Crystal  Symmetry  Theory  Remark  Result
Y8As3PS4  R-3m  r²SCAN  -  volume of the conventional unit cell (hexagonal axes, 48 atoms) 1091 Å³
orthorhombic yttrium telluride (Y₃Te₂)  Pnma  r²SCAN  -  volume of the conventional unit cell 573.8 Å³; number of formula units Z 4; volume per atom 28.69 Å³
monoclinic calcium magnesium nickel oxide (CaMg₇Ni₂O₁₀)  C2/m  r2SCAN+U+rVV10  -  volume of the conventional unit cell (80 atoms) 770.4 Å³
monoclinic Cd₅ZnTe₂S₂Se₂  Cm  r²SCAN  -  volume of the conventional unit cell 683.5 Å³; number of formula units Z 2
tetragonal yttrium aluminum nitride (YAlN₂)  P4/mmm  LAK  -  volume of the conventional unit cell 49.24 Å³; number of formula units Z 1
rhombohedral copper bismuth hydride (CuBiH₄)  R-3m  r²SCAN  -  volume of the conventional unit cell (hexagonal axes, Z = 3) 185.8 Å³; volume per atom 10.32 Å³
tetragonal RhCu₈ intermetallic  I4/mmm  r2SCAN+rVV10  -  volume of the conventional unit cell 209.0 Å³; number of atoms in the cell 18; volume per atom 11.61 Å³
trigonal copper vanadium sulfide (CuVS₂)  P-3m1  MACE-MPA-0 (machine-learned potential)  not the ground state  volume of the conventional unit cell (4 atoms) 57.93 Å³
tetragonal zirconium arsenide (Zr₃As)  I-4  r²SCAN  -  volume of the conventional unit cell (32 atoms) 667.7 Å³; volume per atom 20.86 Å³
triclinic C₇H₁₂  P-1  HSE06+D3  -  volume of the conventional unit cell (Z = 2) 296.0 Å³
monoclinic barium silver arsenide (Ba₆Ag₂As)  P2₁/c  r²SCAN  -  volume of the conventional unit cell 878.4 Å³; number of formula units Z 2
orthorhombic yttrium gallium aluminum nitride (YGa₂AlN₄)  Pmm2  r²SCAN  -  volume of the conventional unit cell (Z = 1) 100.2 Å³
cubic Ca₃Pd₁₂Ag intermetallic  Im-3m  r²SCAN  -  volume of the conventional unit cell (Z = 2) 533.1 Å³; volume per atom 16.66 Å³
monoclinic Zn₃Hg₃Se₂S₄  Cm  PBEsol  -  volume of the conventional unit cell (Z = 2) 556.2 Å³
orthorhombic zirconium titanium oxide (Zr₃TiO₈)  Pmm2  PBE+U+D3(BJ)  -  volume of the conventional unit cell 132.0 Å³; number of formula units Z 1
orthorhombic Mn₃Fe₃PdNi intermetallic  Cmcm  PBEsol  -  volume of the conventional unit cell 379.8 Å³; number of atoms in the cell 32; volume per atom 11.87 Å³
tetragonal strontium nickel germanide (SrNi₂Ge₂)  I4/mmm  PET-OMat-S (machine-learned potential)  -  volume of the conventional unit cell 180.8 Å³; number of formula units Z 2
triclinic rubidium copper oxide (Rb₃Cu₅O₄)  P-1  r²SCAN  -  volume of the conventional unit cell 272.5 Å³; number of formula units Z 1; volume per atom 22.71 Å³
cubic Si₄Ge₃C  P-43m  GFN1-xTB (tight binding)  -  volume of the conventional unit cell 155.9 Å³; number of formula units Z 1; volume per atom 19.48 Å³
monoclinic nickel platinum oxide (NiPtO₃)  P2₁/c  r2SCAN+U  -  volume of the conventional unit cell (Z = 4) 203.0 Å³
Fe2Co2Pd  R3m  r²SCAN  -  volume of the conventional unit cell (hexagonal axes) 185.3 Å³; number of formula units Z 3
hexagonal La₂Cu₂GeSn  P-6m2  PET-OMAD-S (machine-learned potential)  -  volume of the conventional unit cell 134.9 Å³; number of formula units Z 1
tetragonal ruthenium disulphide (RuS₂)  P4₂/mnm  PBEsol  -  volume of the conventional unit cell 101.4 Å³; number of atoms in the cell 6
trigonal Cr₂SnBi₄ intermetallic  P-3m1  r2SCAN+rVV10  -  volume of the conventional unit cell 2131 Å³; number of atoms in the cell 77